Computed values

* hexagonal LaTlSe2 in P63/mmc, #194: PET-OMAD-S (machine-learned potential) unit cell volume 245.7 Å³, number of formula units Z 2, volume per atom 30.72 Å³
* monoclinic BaGeF4 in C2/m, #12: r2SCAN+rVV10 cell volume V 387.6 Å³, number of atoms in the cell 24
* monoclinic Ta6B4AlSi in C2/m, #12: PET-MAD-S 1.6 (machine-learned potential) unit-cell volume 330.3 Å³, number of atoms in the cell 24, volume per atom 13.76 Å³
* Ca3In3Ga8 in Immm: r2SCAN cell volume (28 atoms) 605.1 Å³, volume per atom 21.61 Å³
* MgAl2(AsO4)2(OH)2·8H2O in P-1: r2SCAN unit cell volume (Z = 1) 348.5 Å³
* orthorhombic ZrTa3B4 in Pmm2, #25: r2SCAN unit cell volume 94.08 Å³, number of atoms in the cell 8, volume per atom 11.76 Å³
* orthorhombic NbNiAl in Amm2, #38: r2SCAN unit cell volume (24 atoms) 337.7 Å³
* orthorhombic Fe2NiSn3 in Cmmm, #65: r2SCAN (remark: doubtful) unit cell volume 216.2 Å³, number of atoms in the cell 12